Computed values

Crystal  Space group  Theory  Result
rhombohedral AgBiP2Se6  R-3  r2SCAN+rVV10  elastic stiffness constant C11 67.7 GPa; elastic stiffness constant C12 32.7 GPa; elastic stiffness constant C13 11.3 GPa; elastic stiffness constant C33 28.0 GPa; elastic stiffness constant C44 10.1 GPa; elastic stiffness constant C14 -0.7 GPa
triclinic BGe3H4NO8  P-1  r2SCAN  elastic stiffness constant C11 144 GPa; elastic stiffness constant C12 25.8 GPa; elastic stiffness constant C13 42.1 GPa; elastic stiffness constant C22 89.7 GPa; elastic stiffness constant C23 35.0 GPa; elastic stiffness constant C33 97.2 GPa
orthorhombic F5RbTe  Pnma  r2SCAN  elastic stiffness constant C11 22.2 GPa; elastic stiffness constant C12 13.4 GPa; elastic stiffness constant C13 10.4 GPa; elastic stiffness constant C22 30.5 GPa; elastic stiffness constant C23 11.5 GPa; elastic stiffness constant C33 26.2 GPa
monoclinic Ga3Pt2Sr4  C2/m  r2SCAN  elastic stiffness constant C11 54.6 GPa; elastic stiffness constant C12 36.5 GPa; elastic stiffness constant C13 25.0 GPa; elastic stiffness constant C22 83.3 GPa; elastic stiffness constant C23 30.4 GPa; elastic stiffness constant C33 62.3 GPa
monoclinic F7SrTa  P21/m  r2SCAN  elastic stiffness constant C11 86.4 GPa; elastic stiffness constant C12 39.7 GPa; elastic stiffness constant C13 34.2 GPa; elastic stiffness constant C22 107 GPa; elastic stiffness constant C23 44.2 GPa; elastic stiffness constant C33 106 GPa
tetragonal CuZr3  P4/mmm  r2SCAN  elastic stiffness constant C11 172 GPa; elastic stiffness constant C12 54.9 GPa; elastic stiffness constant C13 90.7 GPa; elastic stiffness constant C33 139 GPa; elastic stiffness constant C44 57.8 GPa; elastic stiffness constant C66 34.5 GPa
tetragonal FeNb2PdSn2  I-42d  r2SCAN  elastic stiffness constant C11 256 GPa; elastic stiffness constant C12 116 GPa; elastic stiffness constant C13 109 GPa; elastic stiffness constant C33 265 GPa; elastic stiffness constant C44 67.7 GPa; elastic stiffness constant C66 58.5 GPa
monoclinic AlMo4Ti  C2/m  r2SCAN  elastic stiffness constant C44 70.1 GPa; elastic stiffness constant C55 77.6 GPa; elastic stiffness constant C66 75.9 GPa; elastic stiffness constant C15 7.3 GPa; elastic stiffness constant C25 -1.6 GPa; elastic stiffness constant C35 -19.1 GPa
wurtzite-derived Mg2N3Sb  Cmc21  r2SCAN  elastic stiffness constant C44 68.3 GPa; elastic stiffness constant C55 66.0 GPa; elastic stiffness constant C66 63.1 GPa
monoclinic FeLi2O4Si  P21/c  r2SCAN+U  elastic stiffness constant C11 195 GPa; elastic stiffness constant C12 62.0 GPa; elastic stiffness constant C13 94.1 GPa; elastic stiffness constant C22 124 GPa; elastic stiffness constant C23 59.5 GPa; elastic stiffness constant C33 169 GPa
orthorhombic BaSiSr  Pnma  r2SCAN  elastic stiffness constant C44 18.1 GPa; elastic stiffness constant C55 16.3 GPa; elastic stiffness constant C66 21.3 GPa
Ca2Mg(BO3)2  C2/m  r2SCAN  elastic stiffness constant C46 26.6 GPa